Computed values

Compound	Symmetry	Method	Remark	Result
C9Ca4S3Sr5	P2_1	DFT-r2SCAN	-	net magnetic moment 0.00 μB/formula unit
LiLuO2	P3m1	DFT-r2SCAN	-	net moment 0.00 μB/formula unit
GeSe6Y2Zr	R-3m	r2SCAN+rVV10	-	magnetic moment 0.00 μB/formula unit
CoF4Li	P2_1/c	WC	not the ground state	net moment 4.00 μB/formula unit
MnNi9Pt2	P4/mmm	WC	another spin order may be lower	net magnetic moment 9.69 μB per formula unit
MnFeGe2	Cmmm	DFT-r2SCAN	-	net magnetic moment 0.00 μB/formula unit
CuF	P3_121	DFT-r2SCAN	-	net magnetic moment 0.00 μB/formula unit
CaCu2Si	P2_1/c	DFT-r2SCAN	-	magnetic moment 0.00 μB per formula unit